First-principles data

* Zr13S24 [P-1], (001) surface, ending in S (out of 4 S) over half a plane of Zr, 3 S (out of 4 S), 2 Zr, 4 S, 2 Zr, 4 S and 3 Zr: r²SCAN workfunction 4.82 eV
* AgNCO [Cmcm]: HSE06+D3(BJ) lowest ω$_{opt}$(Γ) (< 0 if imaginary) 17.48 cm⁻¹
* Rh$_{3}$Zn$_{3}$Sb [R$\bar{3}$m]: r²SCAN occupation n_5p per Sb atom 3.5, centre of gravity of the occupied Sb 5p states with respect to the Fermi energy -4.91 eV
* TaNbSe4 [P-6m2]: r2SCAN+rVV10 valence-band hole effective mass within the ab plane 1.3 mₑ, hole effective mass along c 13 mₑ